Formula	Symmetry	Case	Functional	Remark	Result
F₆SnZr	P2/c	substitutional Sb impurity at the Sn site, growth conditions most conducive to defect formation	r2SCAN+rVV10 with HSE06 band edges	further charges may be stable	E_form (EF at midgap) 0.64 eV
C₁₂H₁₆ClN₃O₂S	P1̄	-	r2SCAN+rVV10	-	electron mass 5° off the c-axis 1.6 m0; electron effective mass at 4° from the a axis 4.9 m0
Ba₂Nb₅O₉(001) grown on AlNbO₄(001)	-	-	r2SCAN+rVV10	-	d_min (film–substrate) 2.30 Å; interface dipole (ID) -0.577 eV
As₂Ba₃O₁₆P₄	C2/c	substitutional Sn impurity at the As site	HSE06 hybrid DFT	further charges may be stable	trap level Et − Ev (+/-) 2.37 eV; trap depth Ec − Et (+/-) 3.80 eV